Co2 Cr1 V1 (Fm3̄m), Cu at infinite dilution by r²SCAN → solution enthalpy ΔH_sol of copper 0.38 eV, Cu solution enthalpy at saturation 0.38 eV, volume change per Cu solute atom -2.1 Å3, change in heat of solution ΔH_sol on going from the elemental reference to saturation 0.00 eV